Calculated properties

compound & space group & system & method & result & measured \\
\hline
MoSe$_4$V & #187 & - & LDA & lowest zone-center optical phonon frequency (negative if imaginary) 27.32 cm^-1 & - \\
LiMgO$_3$Tl & #44 & - & PBEsol & lowest zone-center optical phonon frequency (negative if imaginary) 120.2 cm^-1; orientationally averaged electronic relative permittivity ε$_r$,∞ 5.374; orientation-averaged phonon thermal conductivity at 300 K 5.713 W/m·K; orientation-averaged phonon thermal conductivity at 300 K for isotopically pure material 5.727 W/m·K; directionally averaged long-wavelength refractive index 2.318 & - \\
zinc gallium telluride & #111 & on the lattice of ZnAl2Te4 & r²SCAN & lowest zone-center optical phonon frequency (negative if imaginary) 58.26 cm^-1 & - \\
Ru$_2$Y$_2$Zn & #71 & +2.4% shear strain between [010] and [100] & r²SCAN & lowest zone-center optical phonon frequency (negative if imaginary) 104.6 cm^-1 & - \\
monocalcium gallate & #63 & - & r²SCAN & lowest zone-center optical phonon frequency (negative if imaginary) -38.93 cm^-1; orientationally averaged electronic relative permittivity ε$_r$,∞ 4.051; directionally averaged long-wavelength refractive index 2.013 & CaGa2O4 (phase not stated): refractive index = 1.778 (at 589 nm, greatest principal value) \\
Pb$_3$S$_2$SnTe$_2$ & #156 & at 6 GPa & PET-OMat-S (machine-learned potential) & lowest zone-center optical phonon frequency (negative if imaginary) -41.62 cm^-1 & - \\
Mn2InP2 & Cmmm & on the lattice of Mn2InB2 & r²SCAN & lowest zone-center optical phonon frequency (negative if imaginary) -168.7 cm^-1 & - \\
antifluorite dilithium oxide & - & +4.5% uniaxial strain along [001], other dimensions held & HSE06 & lowest zone-center optical phonon frequency (negative if imaginary) 413.2 cm^-1 & - \\
trigonal elemental selenium & #152 & -2.25% biaxial strain in the (10-10) plane, other dimensions held & rVV10 & lowest zone-center optical phonon frequency (negative if imaginary) 123.7 cm^-1 & - \\
MoSnW & #139 & at 1.5 GPa & PBEsol & lowest zone-center optical phonon frequency (negative if imaginary) 63.24 cm^-1 & - \\
NbRhPtPd & I-4m2 & - & PBEsol & lowest zone-center optical phonon frequency (negative if imaginary) 136.1 cm^-1; phonon-limited basal-plane resistivity at 300 K 21.09 μΩ-cm; phonon-limited resistivity along the c axis at 300 K 17.86 μΩ-cm; EPC constant λ 0.358; electronic mean free path ℓ at 300 K 7.301 nm & - \\
Al$_5$NbNi$_2$ & #139 & - & HSE06 & lowest zone-center optical phonon frequency (negative if imaginary) 149.5 cm^-1 & - \\